## Mo4CH2 (Pbam, #55)
r²SCAN results
cell volume: 144.1 Å³
number of atoms in the cell: 14

## TlAlPAs (R3m, #160)
r²SCAN results
cell volume (hexagonal axes, 24 atoms): 602.6 Å³

## BaCaAsH (P6_3mc, #186)
HSE06 results
cell volume (Z = 2): 227.2 Å³

## NbOBr2 (C2)
r2SCAN+D3(BJ) results
cell volume (Z = 4): 367.3 Å³

## LiDySe2 (R-3m, #166)
PBEsol results
cell volume (hexagonal axes, 12 atoms): 265.8 Å³
volume per atom: 22.15 Å³

## TaPtSi (P-62m, #189)
PBE results
cell volume (9 atoms): 138.8 Å³

## hexagonal LaBr3 (P6_3/m, #176)
r2SCAN+D3 results
cell volume (8 atoms): 248.6 Å³

## Zr4RhGa (P4/mcc)
PBEsol results
cell volume: 234.6 Å³
number of formula units Z: 2

## ordered Al0.25In0.75Br3 (C2, #5)
HSE06+D3 results
cell volume (32 atoms): 1012 Å³

## In5AlN6 (P3m1, #156)
PET-MAD-S 1.6 (machine-learned potential) results
cell volume (12 atoms): 176.1 Å³

## orthorhombic AgTaO3 (Cmcm, #63)
r²SCAN results
cell volume: 484.8 Å³
number of formula units Z: 8

## K2S (Fm-3m, #225)
LDA results
cell volume (Z = 4): 368.9 Å³